Simulation summary

Fe2CoPt2Ni (P4mm, #99) by r²SCAN+rVV10 (remark: doubtful: it includes the strain energy of another functional's geometry) → formation energy -0.2 eV per atom
Li2NpO3 (Cmmm, #65) by r²SCAN+U → volume 13 Å³ per atom
B2 CsBr, biaxially strained by -2.4% in the (110) plane, cell otherwise fixed by DFT (PBEsol) → energy relative to the unstrained cell 6.038 meV/atom, mean in-plane stress, positive in tension -1.086 GPa
Sr3Lu2O6 (I4/mmm), electrons by HSE06+SOC → highest power factor over relaxation time (with a coefficient of at least 100 microvolt per K, 300 K) 2.6 ×10¹⁰ W/(m K² s), highest power factor over relaxation time (with a coefficient of at least 100 microvolt per K, 600 K) 9.6 ×10¹⁰ W/(m K² s)
TiPoO4 (Cc, #9) by r²SCANh → calculated least direct gap 3.57 eV, calculated band gap with spin-orbit coupling 2.83 eV, density 7.43 g/cm³, energy above competing phases 89 meV/atom
Ce2NiF10·8H2O (P2_1/c, #14) by r²SCAN+U+rVV10 → field gradient Vzz (Ni) -0.42 ×10²¹ V/m², field gradient's asymmetry (Ni) 0.86, quadrupole coupling size (Ni) 1.65 MHz, highest NQR line (Ni) 0.919 MHz
Ta3Mg (P4/mmm, #123) by DFT (PBEsol) → elastic constant C13 94.26 GPa, elastic constant C33 132.1 GPa, elastic constant C44 81.51 GPa, Poisson's ratio (Hill average) 0.275, longitudinal speed of sound in a polycrystal 4.081 km/s, transverse speed of sound in a polycrystal 2.274 km/s
Na2O (Fm-3m), electrons by r²SCAN+SOC → Seebeck coefficient at 300 K (doping 1e+18 per cm³) -365 μV/K, Seebeck coefficient at 300 K (doping 1e+19 per cm³) -178 μV/K, Seebeck coefficient at 300 K (doping 1e+20 per cm³) -52 μV/K
YAlSi(011) surface (Cmcm, #63) by r2SCAN meta-GGA → surface energy 1.3 J/m²
orthorhombic SiS2 (Ibam, #72) by HSE06 hybrid DFT → calculated band gap 3.8 eV
hexagonal K3Bi(10-10) covered by hexagonal YGa2(10-11) by r²SCAN+rVV10 with HSE06 band edges (remark: this method failed a lab check: a barrier's change between two metals on one substrate) → electron barrier -0.127 eV
BaSrZr2O6 (Pmma, #51), Pmma configuration, 33% heteroatomic pairs by LAK (remark: doubtful: it includes the strain energy of another functional's geometry) → formation energy -3.6 eV per atom
Ca4Hg3Cd (R-3m, #166) by r2SCAN meta-GGA → states at the Fermi level 0.58 per eV per atom
diopside (CaMgSi2O6) (C2/c) by DFT-LDA → isotropic shear modulus 73.0 GPa, isotropic Young's modulus 182 GPa, isotropic Poisson's ratio 0.249, elastic constant C11 224 GPa, elastic constant C12 83.5 GPa, elastic constant C13 66.4 GPa [measured: shear modulus 67 GPa (pyroxene, 300 K), Young's modulus 170 GPa (diopside, sintered bioceramic), Poisson's ratio 0.26 (diopside, isotropic mean value for mineral)]
AlTiTaN4 (Pnma, #62) by r2SCAN meta-GGA → net magnetic moment 0.0 μB per atom
ZrW2O8 (C2) by G0W0@r²SCAN (with r²SCAN's spin-orbit coupling added) → calculated least direct gap by G0W0 with spin-orbit coupling 4.29 eV, calculated excess of the least direct gap over the band gap by G0W0 with spin-orbit coupling 1.19 eV
W(PO4)F (C2/c, #15) by r²SCAN+U → sizes of spin moments (with spin-orbit coupling, W) 0.94 μB
GeP2O6F2 (P-3, #147) by HSE06+D3(BJ) → calculated smallest direct gap 7.481 eV
Mg2NiH4 (C2/c, #15), p-type carriers by r²SCAN+SOC → highest power factor over relaxation time (300 K) 26 ×10¹⁰ W/(m K² s), highest power factor over relaxation time (600 K) 52 ×10¹⁰ W/(m K² s), highest power factor over relaxation time (900 K) 64 ×10¹⁰ W/(m K² s)
YTi2O5 (Pmn2_1, #31) by Meep, on r²SCAN+U with the gap of HSE06 → wire grid's extinction ratio at 365 nm 0.7 dB, wire grid's transmittance at 365 nm 94 %
TaNb3Mo (Cm, #8) by r2SCAN meta-GGA → electrons per atom (filled shells, Ta 5d) 3.9, band centre from the Fermi level (filled shells, Ta 5d) -1.88 eV, electrons per atom (filled shells, Nb 4d) 4.2, band centre from the Fermi level (filled shells, Nb 4d) -1.74 eV, electrons per atom (filled shells, Mo 4d) 5.2, band centre from the Fermi level (filled shells, Mo 4d) -1.98 eV
Ti3P-type Ta3Si(110) surface by the study of adsorption in HSE06+D4 (starting from r²SCAN's structures) → adsorption energy of H by HSE06+D4 -1.13 eV
Mg2SiO4 (P-3m1), Mg vacancy, site 3f at 0.5 0 0.5 by r²SCAN with HSE06 band edges → zero phonon line (electron capture at charge -1) 3.82 eV, relaxation energy (electron capture at charge -1) 1.36 eV, mean phonon energy (electron capture at charge -1) 79 meV, lower bound on the Huang Rhys factor (electron capture at charge -1) 17.2, classical barrier to nonradiative capture (electron capture at charge -1) 1.11 eV, emission peak if radiative (electron capture at charge -1) 2.46 eV
MgPtPd2 (P4/mmm, #123) by DFT (PBEsol) → elastic constant C13 151.8 GPa, elastic constant C33 221.0 GPa, elastic constant C44 91.45 GPa, Poisson's ratio (Hill average) 0.341, longitudinal speed of sound in a polycrystal 4.570 km/s, transverse speed of sound in a polycrystal 2.242 km/s